Crystal & Space group & Method & Remark & Result \\
\hline
Sr2YGaTe5 & Cmc21 & r2SCAN+rVV10 & - & second-order elastic constant C44 14.9 GPa; second-order elastic constant C55 31.6 GPa; second-order elastic constant C66 20.3 GPa \\
MnIn2F6 & P-1 & r2SCAN+U & - & second-order elastic constant C45 5.5 GPa; second-order elastic constant C46 -0.8 GPa; second-order elastic constant C56 -1.1 GPa \\
Ni2Zn3 & R-3m & r2SCAN & - & second-order elastic constant C11 276 GPa; second-order elastic constant C12 109 GPa; second-order elastic constant C13 86.1 GPa; second-order elastic constant C33 243 GPa; second-order elastic constant C44 54.7 GPa; second-order elastic constant C14 -50.0 GPa \\
Ga2Te3 (gallium(III) telluride) & Cc & r2SCAN+rVV10 and r2SCAN & - & second-order elastic constant C44 17.0 GPa; second-order elastic constant C55 18.0 GPa; second-order elastic constant C66 22.4 GPa; second-order elastic constant C15 6.7 GPa; second-order elastic constant C25 -6.8 GPa; second-order elastic constant C35 -1.8 GPa \\
Al3CrO6 & R3 & r2SCAN+U & - & second-order elastic constant C11 468 GPa; second-order elastic constant C12 162 GPa; second-order elastic constant C13 135 GPa; second-order elastic constant C33 453 GPa; second-order elastic constant C44 149 GPa; second-order elastic constant C14 12.6 GPa \\
Mg3In & I4/mmm & r2SCAN & - & second-order elastic constant C11 74.8 GPa; second-order elastic constant C12 28.3 GPa; second-order elastic constant C13 31.4 GPa; second-order elastic constant C33 65.8 GPa; second-order elastic constant C44 20.5 GPa; second-order elastic constant C66 22.7 GPa \\
C7H5NdO7S & P-1 & r2SCAN+rVV10 & - & second-order elastic constant C45 8.8 GPa; second-order elastic constant C46 0.5 GPa; second-order elastic constant C56 7.5 GPa \\
Sr3IrO6 & P1 & r2SCAN & - & second-order elastic constant C45 0.1 GPa; second-order elastic constant C46 -3.4 GPa; second-order elastic constant C56 -1.2 GPa \\
LaAg2CuF8 & P-1 & r2SCAN & - & second-order elastic constant C24 -0.6 GPa; second-order elastic constant C25 -2.3 GPa; second-order elastic constant C26 -6.6 GPa; second-order elastic constant C34 -4.6 GPa; second-order elastic constant C35 -2.0 GPa; second-order elastic constant C36 -1.7 GPa \\
CaAg6O8 & Fm-3m & r2SCAN & - & second-order elastic constant C11 136 GPa; second-order elastic constant C12 96.5 GPa; second-order elastic constant C44 25.9 GPa \\
K2Cu2Te5 & Cmcm & r2SCAN+rVV10 & - & second-order elastic constant C11 61.2 GPa; second-order elastic constant C12 20.2 GPa; second-order elastic constant C13 19.1 GPa; second-order elastic constant C22 43.9 GPa; second-order elastic constant C23 12.1 GPa; second-order elastic constant C33 52.7 GPa \\
SrV2SbO8 & C2/m & r2SCAN+U & - & second-order elastic constant C11 68.1 GPa; second-order elastic constant C12 40.0 GPa; second-order elastic constant C13 21.8 GPa; second-order elastic constant C22 167 GPa; second-order elastic constant C23 56.2 GPa; second-order elastic constant C33 109 GPa \\
MnVSe4 & C2/m & r2SCAN+rVV10 & - & second-order elastic constant C11 46.1 GPa; second-order elastic constant C12 31.5 GPa; second-order elastic constant C13 29.6 GPa; second-order elastic constant C22 113 GPa; second-order elastic constant C23 23.2 GPa; second-order elastic constant C33 95.6 GPa \\
perovskite CdVO3 & - & r2SCAN+U & - & second-order elastic constant C44 87.4 GPa; second-order elastic constant C55 115 GPa; second-order elastic constant C66 88.2 GPa \\
La4Co2Zn3 & P2/m & r2SCAN & - & second-order elastic constant C44 30.3 GPa; second-order elastic constant C55 19.3 GPa; second-order elastic constant C66 24.0 GPa; second-order elastic constant C15 -1.3 GPa; second-order elastic constant C25 1.6 GPa; second-order elastic constant C35 -3.8 GPa \\
GdCu2Ge2 & I4/mmm & r2SCAN & - & second-order elastic constant C11 193 GPa; second-order elastic constant C12 53.6 GPa; second-order elastic constant C13 77.0 GPa; second-order elastic constant C33 184 GPa; second-order elastic constant C44 68.7 GPa; second-order elastic constant C66 52.0 GPa \\
FeTi5N6 & C2/m & r2SCAN & - & second-order elastic constant C46 16.3 GPa \\
MnWF6 & R-3 & r2SCAN+U & elastically unstable & second-order elastic constant C15 15.7 GPa \\
Ca2GaGe & Amm2 & r2SCAN & - & second-order elastic constant C44 28.9 GPa; second-order elastic constant C55 40.5 GPa; second-order elastic constant C66 45.6 GPa \\
C2H10N2O12S4Zn3 & C2/c & r2SCAN+rVV10 & - & second-order elastic constant C44 20.5 GPa; second-order elastic constant C55 14.7 GPa; second-order elastic constant C66 8.2 GPa; second-order elastic constant C15 5.4 GPa; second-order elastic constant C25 3.2 GPa; second-order elastic constant C35 0.1 GPa \\
TaCu2Zn3 & P4/mmm & r2SCAN & - & second-order elastic constant C11 219 GPa; second-order elastic constant C12 112 GPa; second-order elastic constant C13 129 GPa; second-order elastic constant C33 171 GPa; second-order elastic constant C44 113 GPa; second-order elastic constant C66 68.8 GPa \\
Zr6SiBi2 & P-62m & r2SCAN & - & second-order elastic constant C11 188 GPa; second-order elastic constant C12 89.9 GPa; second-order elastic constant C13 68.5 GPa; second-order elastic constant C33 181 GPa; second-order elastic constant C44 65.6 GPa \\
Ca6Al3Si8N18 & P1 & r2SCAN & - & second-order elastic constant C45 18.1 GPa; second-order elastic constant C46 5.8 GPa; second-order elastic constant C56 8.3 GPa \\
C10H22Cl6Ga2Se2 & P-1 & r2SCAN+rVV10 & - & second-order elastic constant C24 0.4 GPa; second-order elastic constant C25 1.2 GPa; second-order elastic constant C26 3.5 GPa; second-order elastic constant C34 -2.9 GPa; second-order elastic constant C35 0.6 GPa; second-order elastic constant C36 -2.0 GPa \\
CrTi6S12 & C2/m & r2SCAN & - & second-order elastic constant C46 -9.9 GPa \\
Tutton salt Tl2Zn(SO4)2·6H2O & - & r2SCAN & - & second-order elastic constant C44 8.9 GPa; second-order elastic constant C55 13.4 GPa; second-order elastic constant C66 5.7 GPa; second-order elastic constant C15 -6.8 GPa; second-order elastic constant C25 0.4 GPa; second-order elastic constant C35 -2.4 GPa \\
LaY2GaC & P4/mmm & r2SCAN & - & second-order elastic constant C11 165 GPa; second-order elastic constant C12 40.1 GPa; second-order elastic constant C13 24.5 GPa; second-order elastic constant C33 140 GPa; second-order elastic constant C44 44.9 GPa; second-order elastic constant C66 61.2 GPa \\
SrP7 & P21/c & r2SCAN & - & second-order elastic constant C11 62.3 GPa; second-order elastic constant C12 27.4 GPa; second-order elastic constant C13 27.5 GPa; second-order elastic constant C22 125 GPa; second-order elastic constant C23 20.6 GPa; second-order elastic constant C33 61.8 GPa \\
SrLa2IrO6 & P21/c & r2SCAN & - & second-order elastic constant C46 -2.4 GPa \\
Ba2MgSe3 & Pnma & r2SCAN+rVV10 & - & second-order elastic constant C44 24.1 GPa; second-order elastic constant C55 23.9 GPa; second-order elastic constant C66 30.0 GPa \\
YScAl2 & P4/mmm & r2SCAN & - & second-order elastic constant C11 88.0 GPa; second-order elastic constant C12 65.7 GPa; second-order elastic constant C13 61.7 GPa; second-order elastic constant C33 100 GPa; second-order elastic constant C44 80.7 GPa; second-order elastic constant C66 82.3 GPa \\
La2SnO2S3 & Pnma & r2SCAN & - & second-order elastic constant C11 143 GPa; second-order elastic constant C12 47.1 GPa; second-order elastic constant C13 30.8 GPa; second-order elastic constant C22 108 GPa; second-order elastic constant C23 44.0 GPa; second-order elastic constant C33 125 GPa \\